Simulation summary

PET-OMAD-S (machine-learned potential) predicts that P_Te in Pd2BiTe3 (palladium bismuth telluride) (P-3m1, trigonal) (1 out of 18) has a substitution energy of 0.6 eV.
r2SCAN+rVV10 gives Hf2CBi2 (R-3m, rhombohedral) a distance between the nearest hafnium and carbon atoms of 2.29 Å and a distance between the nearest hafnium and bismuth atoms of 3.15 Å.
r²SCAN gives Ba2Pd6ZnP (barium palladium zinc phosphide) (R-3m, rhombohedral) a real dielectric function ε1(633 nm) of 1.9 and an imaginary relative permittivity (2nk) at 633 nm of 19.
r²SCAN predicts that Sr6Si2Bi (Immm, orthorhombic) has a cell volume per atom of 36 A^3/atom.
GGA-PBEsol predicts that V2Os3 (I4/mmm) (remark: without LO-TO splitting) has a highest optical phonon frequency at Γ of 250 cm⁻¹.
r²SCAN gives YIn(PO4)2 (I-4m2, tetragonal) a stiffness coefficient c11 of 263 GPa, a stiffness coefficient c12 of 33.3 GPa, a stiffness coefficient c13 of 114 GPa, a stiffness coefficient c33 of 391 GPa, a stiffness coefficient c44 of 74.8 GPa and a stiffness coefficient c66 of 20.4 GPa.
r²SCAN predicts that amorphous Fe76B19Ta5 (remark: a learned potential made the glass) has a mass density ρm of 8.171 g/cm³, an average number of nearest neighbors per atom of 12.3, a mean bond length ⟨d⟩ of 2.496 Å and a formation energy of 0.0166 eV per atom.
r2SCAN+rVV10 predicts that a film of tetragonal Ta3B2(100) on tetragonal InGaAs2(100) [zincblende (110)] has a minimum interfacial distance of 2.11 Å and a dipole potential step across the interface of -0.21 eV.